r²SCAN gives CuIrTi (P63/mmc) a magnetic moment of 0.00 μB/formula unit.
r²SCAN gives AlCe (Cmcm) a magnetic moment of 0.97 μB/formula unit.
r²SCAN+rVV10 predicts that Cl3I3Sb2 (R3) has a magnetic moment of 0.00 μB/formula unit.
PBEsol predicts that cubic perovskite SrFeO3 (Pm-3m) has a magnetic moment of 3.45 μB/formula unit.